tetragonal HfTi3Ga4Sb4 (#107) | r²SCAN | cell volume: 474.8 Å³ | number of formula units Z: 2
LiMgAuAl2O5 (P21/m) | r2SCAN+rVV10 | cell volume V: 190.8 Å³ | number of formula units Z: 2 | volume per atom: 9.540 Å³
Ti2NiCu (P4/mmm) | GGA-PBEsol | cell volume V: 54.10 Å³ | number of atoms in the cell: 4
rhombohedral Mg3CdZn4O8 (#166) | GGA-PBEsol | volume of the conventional unit cell (hexagonal axes): 484.0 Å³ | number of formula units Z: 3
tetragonal Sm2Ti2O5S2 (#139) | RPBE | volume of the conventional unit cell: 350.7 Å³ | number of atoms in the cell: 22
ZnBeF4 (Cmcm) | r²SCAN | volume of the unit cell: 262.1 Å³ | number of formula units Z: 4
CoNi2Cu (P-6m2) | GGA-PBE | cell volume V (4 atoms): 44.61 Å³
orthorhombic AgZn2GaO4 (#42) | HSE | cell volume (Z = 4): 408.7 Å³ | volume per atom: 12.77 Å³
rhombohedral Sr2NCl (strontium nitride chloride) (#166) | r²SCAN | volume of the unit cell (hexagonal axes): 276.4 Å³ | number of formula units Z: 3 | volume per atom: 23.03 Å³
tetragonal Ta2Pd3Ag (#99) | DFT-LDA | conventional cell volume: 92.91 Å³ | number of formula units Z: 1
monoclinic silver orthovanadate | r²SCAN | unit cell volume (Z = 4): 462.4 Å³ | volume per atom: 14.45 Å³
monoclinic Sb3PS2Se4 (#8) | HSE06+D3(BJ) | conventional cell volume: 482.1 Å³ | number of formula units Z: 2
trigonal AgCu2 (#164) | SG4 | conventional cell volume (3 atoms): 40.02 Å³
fcc palladium | GGA-PBEsol | unit-cell volume: 58.17 Å³ | number of atoms in the cell: 4 | volume per atom: 14.54 Å³
hexagonal RbLiBeF4 (#173) | r²SCAN | unit cell volume: 200.8 Å³ | number of formula units Z: 2
As (Pm-3m) | PBE+D4 | cell volume (1 atom): 19.75 Å³
rhombohedral BaSrAsBr (#160) | HSE | cell volume V (hexagonal axes): 437.0 Å³ | number of formula units Z: 3
cubic AuPbAs (#198) | WC | unit cell volume (12 atoms): 287.5 Å³
Ca2SCl2 (R-3m) | DFT-LDA | cell volume (hexagonal axes): 357.7 Å³ | number of atoms in the cell: 15 | volume per atom: 23.85 Å³
tetragonal LaAlGe (lanthanum aluminum germanide) (#109) | GGA-PBEsol | cell volume V (Z = 4): 273.8 Å³
orthorhombic ordered Sn0.375Si0.125Ge0.5 (#38) | HSE | cell volume: 430.4 Å³ | number of atoms in the cell: 16 | volume per atom: 26.90 Å³
rhombohedral Ag3ScCl6 (#148) | r²SCAN | unit-cell volume (hexagonal axes): 708.9 Å³ | number of atoms in the cell: 30 | volume per atom: 23.63 Å³
cubic Rb2LiGaF6 (#225) | GGA-PBEsol | volume of the conventional unit cell (40 atoms): 542.5 Å³
orthorhombic In2AlAs2Sb (#44) | r2SCAN+rVV10 | volume of the conventional unit cell: 340.5 Å³ | number of atoms in the cell: 12